According to r²SCAN+rVV10 with HSE06 band edges, a zinc vacancy defect (VZn) in Se1 Te2 Zn3 (No. 9) (4a site (0, 0.08, 0), most favorable growth conditions for the defect) (remark: further charges may be stable) has a formation energy with Fermi level at valence band top (charge +2) of 2.37 eV, a formation energy with Fermi level at valence band top (charge +1) of 3.29 eV, a formation energy with Fermi level at valence band top (charge -1) of 2.59 eV and a formation energy with Fermi level at valence band top (charge -2) of 2.81 eV. At the Meep, on r²SCAN level, Al10 Rh3 Si4 Sr2 (No. 139) shows a wire-grid extinction ratio at 365 nm of 31.3 dB and a wire-grid transmittance at 365 nm of 66 %. At the r²SCAN level, Ag1 Cu1 In2 (No. 44) shows an interband ε2 (0.5 eV) of 29, an interband ε2 (0.75 eV) of 50, an interband ε2 (1 eV) of 43, an interband ε2 (1.25 eV) of 45, an interband ε2 (1.5 eV) of 31 and an interband ε2 (2 eV) of 23. At the r²SCAN+rVV10 level, C15H13N3O5 (No. 2) shows an energy above hull of 324 meV/atom, a cohesive energy of 5.04 eV/atom and a density of 1.61 g/cm³.